Computed values

Ag2CuPtO4 in P2/m by r2SCAN → largest local moment 0.53 μB, magnetization 0.00 T, energy gain of the FM state over the most stable alternative spin configuration -85 meV per magnetic atom